## InVO4-III, +3% biaxial strain parallel to (001)
AM05 results
calculated direct gap Eg,dir: 3.167 eV

## F-43m GaP(100) on P-4m2 Ga2AsP(001) [zincblende (100)], fit 4
r²SCAN+rVV10 results
minimum distance across the interface: 2.36 Å
interface dipole: 0.16 eV

## TiTa2Sn (Cmcm, No. 63)
r2SCAN meta-GGA results
N(EF) with SOC: 0.93 per eV per atom

## hexagonal Ba4Ta2O9(0001)/tetragonal HfO2(101) interface
r²SCAN+rVV10 results
separation work: 0.83 J m⁻²
minimum interfacial distance: 2.07 Å
interface dipole: -4.13 eV

## YbFeF6 (R-3, No. 148)
r²SCAN+U results
Yb atomic magnetic moment μ(Yb): -0.95 μB
Fe atomic magnetic moment μ(Fe): 4.12 μB
F atomic magnetic moment μ(F): 0.08 μB

## C12H10Cl2CsN2O4 (P-1, No. 2), point defect V(H), site multiplicity 2, Wyckoff letter i, coordinates 0.12, 0.62, 0.37
r²SCAN+rVV10 with HSE06 band edges results
unpaired electron count at charge +1: 0.00
unpaired electron count at charge 0: 1

## LiBaNpO5 (C2/c, No. 15)
r²SCAN shifted to the HSE06 gap results
static refractive index n(0): 1.99
high-frequency dielectric constant ε∞: 3.95
refractive index at a wavelength of 589 nm: 2.06
birefringence Δn at long wavelengths: 0.079
589 nm birefringence: 0.066
V-number: 19

## Ca2NiPoO6 (P21/c)
r²SCAN+U results
convex hull distance ΔE_hull: 17 meV per atom
density ρ: 5.98 g/cm³
formation energy E_f calculated with spin–orbit coupling (SOC): -1.939 eV atom⁻¹

## tetragonal Nb3B2(100) contact to zircon-type HfSiO4(100)
r²SCAN+rVV10 with HSE06 band edges results
remark: this method failed a lab check: a barrier's change between two metals on one substrate
Schottky barrier Φn: 2.01 eV
Schottky barrier Φp: 5.28 eV

## SrAuZn3(1 0 1) (I4mm, No. 107), outermost layer a half-occupied layer of Sr, subsurface Zn and Au and, on the other side, outermost layer a half-occupied layer of Sr, subsurface Zn and Zn
r2SCAN meta-GGA results
mean surface energy γ: 0.94 J m⁻²
mean direction-averaged surface stress (tensile positive): 0.0 N/m

## GdCl2 (P63/mmc, No. 194)
r²SCAN+rVV10 results
modulus of rigidity (G): 15 GPa
elastic modulus (E): 39 GPa

## Ba3MgRhO6 (R-3c, No. 167)
r2SCAN meta-GGA results
average volume of barium atoms by Bader partitioning: 22.5 Å3
average volume of magnesium atoms by Bader partitioning: 5.2 Å3
average volume of rhodium atoms by Bader partitioning: 10.8 Å3
average volume of oxygen atoms by Bader partitioning: 14.0 Å3